* α-BaSnP<sub>2</sub>O<sub>8</sub>, Al substitutional on Sn: r2SCAN with HSE06 band edges (remark: further charges may be stable) emission FWHM at 300 K for electron capture in charge state 0 0.95 eV
* TiSn2O4 (space group P42/mbc), F on O's site, site 8h at 0.1 0.62 0: r2SCAN with HSE06 band edges spectral width of the emission at T = 300 K (h⁺ capture, initial q = 0) 0.49 eV
* BeMgSi<sub>2</sub>P<sub>4</sub> (space group I-4, no. 82), vacant P site: r2SCAN with HSE06 band edges (remark: further charges may be stable) emission FWHM at 300 K for electron capture in charge state +1 0.29 eV
* SnGeO<sub>4</sub> (space group Cmmm, no. 65), Al substitutional on Ge: r2SCAN with HSE06 band edges (remark: further charges may be stable) emission FWHM at 300 K for electron capture in charge state 0 0.67 eV
* β-gallium oxide (space group C2/m, no. 12), W substitutional on Ga, Wyckoff site 4i, x = 0.34, y = 0, z = 0.19: DFT-HSE06 emission FWHM at 300 K for electron capture in charge state +3 0.73 eV
* Sr<sub>4</sub>SeS<sub>3</sub> (space group C2/m, no. 12), vacant S site, 2d position, fractional coordinates 0, 0.5, 0.5: r2SCAN+rVV10 with HSE06 band edges (remark: further charges may be stable) emission FWHM at 300 K for electron capture in charge state +2 0.44 eV
* alpha-V2O5 (space group Pmmn), interstitial Li: r2SCAN+rVV10 with HSE06 band edges (remark: further charges may be stable) spectral width of the emission at T = 300 K (h⁺ capture, initial q = 0) 0.43 eV
* akimotoite (magnesium metasilicate), Li substitutional on Mg: r2SCAN with HSE06 band edges (remark: further charges may be stable) emission FWHM at 300 K for electron capture in charge state 0 0.85 eV
* Zn<sub>2</sub>Te<sub>3</sub>O<sub>8</sub> (space group C2/c, no. 15), interstitial Te: r2SCAN with HSE06 band edges (remark: further charges may be stable) emission FWHM at 300 K for electron capture in charge state +2 0.70 eV
* BeZn<sub>2</sub>O<sub>3</sub> (space group Imm2, no. 44), vacant Zn site: r2SCAN with HSE06 band edges emission FWHM at 300 K for electron capture in charge state -1 0.69 eV
* wurtzite-derived zinc silicon nitride, vacant Zn site: DFT-HSE06 (remark: further charges may be stable) emission FWHM at 300 K for electron capture in charge state -1 0.64 eV
* V<sub>2</sub>ZrCaO<sub>8</sub> (space group I-4m2, no. 119), interstitial H: r2SCAN with HSE06 band edges (remark: further charges may be stable) spectral width of the emission at T = 300 K (h⁺ capture, initial q = 0) 0.68 eV
* HfO2 (space group Pca21), Ca on Hf's site: r2SCAN with HSE06 band edges (remark: further charges may be stable) emission FWHM at 300 K for electron capture in charge state -1 0.66 eV
* Zn<sub>3</sub>CdSe<sub>4</sub> (space group P-4m2, no. 115), Se on the Zn site, 1d position, fractional coordinates 0, 0, 0.5: r2SCAN+rVV10 with HSE06 band edges emission FWHM at 300 K for electron capture in charge state +1 0.36 eV
* rhombohedral bismuth telluride (space group R-3m, no. 166), interstitial Te: r2SCAN+rVV10 with HSE06 band edges emission FWHM at 300 K for electron capture in charge state +1 0.28 eV
* fresnoite (TiBa<sub>2</sub>Si<sub>2</sub>O<sub>8</sub>), vacant O site, Wyckoff position 2a (0, 0, 0.78): r2SCAN with HSE06 band edges (remark: further charges may be stable) spectral width of the emission at T = 300 K (h⁺ capture, initial q = +1) 0.66 eV
* CdK<sub>2</sub>O<sub>2</sub> (space group Pbcn, no. 60), K on the Cd site: r2SCAN with HSE06 band edges (remark: further charges may be stable) emission FWHM at 300 K for electron capture in charge state 0 0.48 eV
* MgTi2O2(PO4)2 (space group P21/c), O vacancy, site 4e at 0.23 0.16 1.0: r2SCAN with HSE06 band edges (remark: further charges may be stable) spectral width of the emission at T = 300 K (h⁺ capture, initial q = +1) 0.71 eV
* InBiS<sub>3</sub> (space group Pnma, no. 62), vanadium substitutional on In: r2SCAN+rVV10 with HSE06 band edges emission FWHM at 300 K for electron capture in charge state +1 0.48 eV
* InAsS<sub>3</sub> (space group Pnma, no. 62), S on the As site: r2SCAN+rVV10 with HSE06 band edges emission FWHM at 300 K for electron capture in charge state 0 0.33 eV
* BaGeF6 (space group R-3m), Al on Ge's site: r2SCAN with HSE06 band edges (remark: further charges may be stable) emission FWHM at 300 K for electron capture in charge state 0 1.02 eV
* 9R perovskite barium metasilicate, N substitutional on O, at (0.5, 0, 0) on a 9e lattice site: r2SCAN with HSE06 band edges emission FWHM at 300 K for electron capture in charge state 0 0.75 eV
* SrNH (space group Pnma), Si on N's site: r2SCAN with HSE06 band edges (remark: further charges may be stable) spectral width of the emission at T = 300 K (h⁺ capture, initial q = -1) 0.48 eV
* Sr2ZrO4 (space group Pbam), Li on Sr's site: r2SCAN with HSE06 band edges emission FWHM at 300 K for electron capture in charge state 0 0.69 eV